Computed values

a-InGaZnOx (In:Ga:Zn = 39:35:26) by r²SCAN+rVV10 (remark: a learned potential made the glass) → S_vib at T = 300 K 2.60 k_B per atom, zero-point energy 63.2 meV per atom
Rh₂SnBi (#14) by r2SCAN meta-GGA → energy above hull (E_hull) 0.0 meV per atom, cohesive energy per atom 4.46 eV/atom, density of states at the Fermi level 0.22 per eV per atom, band value of the electronic specific heat coefficient 2.08 mJ/(mol K²), mass density 11.31 g/cm^3, spin-orbit-corrected formation energy per atom -0.311 eV/atom
Sc4FeCu3 (Pmmm) by PBEsol+DMFT → Sommerfeld coefficient γ 14.960 mJ/(mol K²)
YIrP (#198) by r2SCAN meta-GGA → energy above hull (E_hull) 0.0 meV per atom, cohesive energy per atom 6.24 eV/atom, density of states at the Fermi level 0.18 per eV per atom, band value of the electronic specific heat coefficient 1.26 mJ/(mol K²), mass density 9.05 g/cm^3, spin-orbit-corrected formation energy per atom -1.346 eV/atom
B2 CoGa (#221), biaxial ε∥ = -0.75%, (111) plane by PBEsol+DMFT → Sommerfeld coefficient γ 3.646 mJ/(mol K²)
Rh4Ir2Pd (R-3m) by r2SCAN meta-GGA → energy above hull (E_hull) 28 meV per atom, cohesive energy per atom 5.72 eV/atom, density of states at the Fermi level 1.25 per eV per atom, band value of the electronic specific heat coefficient 20.58 mJ/(mol K²), mass density 15.27 g/cm^3, spin-orbit-corrected formation energy per atom -0.001 eV/atom
anti-CdI2-type Ti₂O (#164), ε_[0001] = +1%, uniaxial by PBEsol+DMFT → Sommerfeld coefficient γ 3.036 mJ/(mol K²)
Fe₃Ge (#223) by PBEsol+DMFT → Sommerfeld coefficient γ 114.08 mJ/(mol K²)
Ba₂MgGa₄Ge₃ (#115) by r2SCAN meta-GGA → energy above hull (E_hull) 122 meV per atom, cohesive energy per atom 3.27 eV/atom, density of states at the Fermi level 0.35 per eV per atom, band value of the electronic specific heat coefficient 8.3 mJ/(mol K²), mass density 5.62 g/cm^3
Ba5P9 (Fdd2) by r²SCAN+rVV10 → energy above hull (E_hull) 0.0 meV per atom, cohesive energy per atom 4.13 eV/atom, density of states at the Fermi level 0.20 per eV per atom, band value of the electronic specific heat coefficient 6.6 mJ/(mol K²), mass density 4.20 g/cm^3
Ba5ZnIn4 (P4/mmm) by r2SCAN meta-GGA → energy above hull (E_hull) 64 meV per atom, cohesive energy per atom 2.57 eV/atom, density of states at the Fermi level 0.77 per eV per atom, band value of the electronic specific heat coefficient 18.3 mJ/(mol K²), mass density 5.31 g/cm^3
Cr3RuIr4 (Pmma) by r2SCAN meta-GGA → energy above hull (E_hull) 0.0 meV per atom, cohesive energy per atom 5.88 eV/atom, density of states at the Fermi level 0.69 per eV per atom, band value of the electronic specific heat coefficient 12.96 mJ/(mol K²), mass density 15.61 g/cm^3, spin-orbit-corrected formation energy per atom -0.228 eV/atom
Ti₂Fe₃Al (#123), at the lattice parameters of V₂Fe₃Al by PBEsol+DMFT → Sommerfeld coefficient γ 13.896 mJ/(mol K²)
PtPd₃ (#187), at the lattice parameters of PtAu₃ by PBEsol+DMFT → Sommerfeld coefficient γ 29.716 mJ/(mol K²)
LaIrGe (#109) by r2SCAN meta-GGA → phonon entropy at 50 K 21.6 J/(mol K), phonon entropy at 100 K 54.0 J/(mol K), phonon entropy at 200 K 98.7 J/(mol K), phonon entropy at 298 K 126.9 J/(mol K), phonon entropy at 600 K 178.2 J/(mol K), phonon entropy at 1000 K 216.3 J/(mol K)
Mg2Rh3 (C2/m) by r2SCAN meta-GGA → energy above hull (E_hull) 34 meV per atom, cohesive energy per atom 4.30 eV/atom, density of states at the Fermi level 0.51 per eV per atom, band value of the electronic specific heat coefficient 6.00 mJ/(mol K²), mass density 7.45 g/cm^3
rock-salt NaBr (Fm-3m) by PET-OMAD-S (machine-learned potential) → coefficient of linear expansion at 300 K averaged over the three principal axes 40.63 10⁻⁶/K, Gruneisen gamma at 300 K 1.656, isobaric heat capacity at 300 K 51.54 J/(mol K), 298.15 K entropy 86.72 J/(mol K) [observed: linear thermal expansion coefficient = 41.7 10⁻⁶/K (NaCl structure, 283 K, dilatometer), Grüneisen parameter = 1.65 (NaCl structure, from thermal data), heat capacity = 51.38 J/(mol K) (298 K), standard entropy = 86.82 J/(mol K) (B1, 298 K)]
Cs₂MnP₂O₇ (#62) by r²SCAN+U → phonon entropy at 50 K 50 J/(mol K), phonon entropy at 100 K 116 J/(mol K), phonon entropy at 200 K 218 J/(mol K), phonon entropy at 298 K 296 J/(mol K), phonon entropy at 600 K 464 J/(mol K), phonon entropy at 1000 K 606 J/(mol K)
Ag₅ZnAl₆ (#12) by r2SCAN meta-GGA → energy above hull (E_hull) 33 meV per atom, cohesive energy per atom 3.12 eV/atom, density of states at the Fermi level 0.32 per eV per atom, band value of the electronic specific heat coefficient 9.0 mJ/(mol K²), mass density 6.52 g/cm^3
La₂Co₂GeSi (#99) by PBEsol+DMFT → Sommerfeld coefficient γ 26.268 mJ/(mol K²)
LaRu₂Al₂B (#123) by r2SCAN meta-GGA → phonon entropy at 50 K 10.8 J/(mol K), phonon entropy at 100 K 42.6 J/(mol K), phonon entropy at 200 K 104.4 J/(mol K), phonon entropy at 298 K 152.4 J/(mol K), phonon entropy at 600 K 248.4 J/(mol K), phonon entropy at 1000 K 322.8 J/(mol K)
stannite Cu₂CdSiTe₄ (#121) by r²SCAN+rVV10, harmonic, at constant volume → lattice specific heat at 298 K in the harmonic approximation (r2SCAN) 189.6 J/(mol K)
MgIn (#166) by r2SCAN meta-GGA → energy above hull (E_hull) 20 meV per atom, cohesive energy per atom 2.17 eV/atom, density of states at the Fermi level 0.35 per eV per atom, band value of the electronic specific heat coefficient 1.66 mJ/(mol K²), mass density 4.96 g/cm^3
CaNiRhAs₂ (#119) by r2SCAN meta-GGA → energy above hull (E_hull) 76 meV per atom, cohesive energy per atom 4.33 eV/atom, density of states at the Fermi level 0.75 per eV per atom, band value of the electronic specific heat coefficient 8.85 mJ/(mol K²), mass density 6.72 g/cm^3